DFT results

MgCu3Zn2 intermetallic (P4/mmm) | r²SCAN | calculated energy band gap: 0.00 eV
C10H17Cl5ORuS2 (P-1) | r2SCAN+rVV10 | average Bader volume of Ru: 13.5 Å^3 | average Bader volume of H: 6.2 Å^3 | average Bader volume of C: 8.8 Å^3 | average Bader volume of O: 19.2 Å^3 | average Bader volume of S: 17.6 Å^3 | average Bader volume of Cl: 30.1 Å^3
orthorhombic LaScO3 (Pnma), Zr on Sc's site, in the growth that favours it most | r2SCAN with HSE06 band edges (remark: further charges may be stable) | ΔHf (EF = E_VBM + Eg/2): -1.46 eV
thallium mercury bromide (Tl6HgBr8) (R-3) | r2SCAN+rVV10 | maximum phonon wavenumber: 136 1/cm | highest zone-center longitudinal optical phonon frequency: 134 1/cm
Ti5RhGa6 (Immm) | r²SCAN | Im ε_inter at ħω = 3 eV: 12 | Im ε_inter at ħω = 5 eV: 12
Ta2WMoSe8 (P1), Sb substituting for Se (site 7 of 8), 1 in 16 | optB88-vdW (remark: doubtful: it includes the strain energy of another functional's geometry) | substitutional energy: 2.17 eV
barium scandium oxide (Ba3Sc4O9) (R-3) | HSE06 | wavenumber of the lowest-lying optical phonon at the Brillouin zone centre (negative if imaginary): 55.56 1/cm
Sr2PtIrO6 (C2/m) | r2SCAN with spin–orbit coupling | magnetic anisotropy energy density: 2.88 MJ/m³ | E_MAE: 2.4 meV per magnetic atom
Pd2Ir3Ni2 intermetallic (R3m) | SevenNet-0 (machine-learned potential) | wavenumber of the lowest-lying optical phonon at the Brillouin zone centre (negative if imaginary): 33.12 1/cm
Ag2GeTe2S (Cmc21) | HSE06 | calculated energy band gap: 0.68 eV
scandium indium plutonium oxide (Sc2InPuO8) (Cmmm) | r2SCAN+U | main component Vzz of the EFG tensor at Sc: -2.62 ×10²¹ V/m² | η of the EFG at Sc: 0.17 | magnitude of the Sc quadrupole coupling constant: 13.9 MHz | highest zero-field quadrupole resonance frequency of the Sc nuclei: 2.97 MHz | main component Vzz of the EFG tensor at In: -17.7 ×10²¹ V/m² | η of the EFG at In: 0.55
Na3Au2I (P4/mmm) | SevenNet-0 (machine-learned potential) | cell volume per atom: 26.7 Å³ per atom
red bronze KMo3O9 (C2/m), on the r2SCAN structure | QSGW | calculated minimum direct energy gap: 1.71 eV
In2Sn3S7 (P21/m), neutral S vacancy (site 6 of 7), 48-atom cell | HISS (remark: doubtful: the run may have ended in a false, metastable or unconverged electronic or spin state) | calculated largest gap near EF: 0.608 eV | calculated ε(lowest unoccupied) − ε(highest occupied): 0.000 eV
cobalt aluminum silicide (Co4Al3Si) (P4/mmm), 2.5 GPa | r²SCAN | density of states within about 0.2 eV of the Fermi energy: 0.301 states/eV per atom | spin polarisation in the vicinity of the Fermi level: 57.22 % | maximum local spin moment: 0.717 μB | orbital moment m_orb of the most strongly magnetic element: 0.007 μB
ZrIn intermetallic (P4/mmm) | r²SCAN | λ⟨ω²⟩ (r2SCAN, with any SOC correction): 92 meV² | r2SCAN logarithmically averaged phonon energy ħω_log, with the spin-orbit coupling correction if any: 14.2 meV
Fe3GaTl2 intermetallic (P4/mmm) | PBEsol+DMFT | largest lasting magnetic moment of any d shell in the paramagnetic regime: 2.169 μB | max. d-shell μ_inst: 2.478 μB
hafnium iridium indium boride (HfIr6InB) (P4/mmm) | r²SCAN | E_form: -0.55 eV atom⁻¹
magnesium iron gallium oxide (MgFeGaO4) (P4122) | r2SCAN, with HSE06's ε∞ | εs: 12.6
titanium thallium carbide (Ti2TlC) (R-3m) | r²SCAN | E_form: -0.66 eV atom⁻¹
Nb3Co3Ir2 intermetallic (Pmmm) | r²SCAN | average Bader volume of Nb: 12.9 Å^3 | average Bader volume of Co: 12.0 Å^3 | average Bader volume of Ir: 19.3 Å^3
stannite Cu2ZnSiTe4 (I-42m) | AMSET without the carriers' screening of phonons (r2SCAN's bands fitted to HSE06's, with spin-orbit coupling) | n-type Seebeck coefficient S (10¹⁹ cm⁻³, 600 K, AMSET): -288 μV K⁻¹ | inverse electron lifetime due to polar phonons in the impurity-free crystal at 600 K: 25.9 per ps
InAsS4 (I-4), interstitial hydrogen atom | r2SCAN+rVV10 with HSE06 band edges (remark: further charges may be stable) | (+/-) defect level above the top of the valence band: 1.68 eV | (+/-) defect level below the bottom of the conduction band: 1.26 eV
ScAlB2O6 (R-3) | r²SCAN | electronic part of the relative permittivity (εel): 3.37 | ionic dielectric constant ε_ion: 7.52 | refraction index: 1.84 | birefringence δ: 0.076 | reflectance in the transparent region below the gap: 0.087 | optical polarizability: 9.41 Å³ per formula unit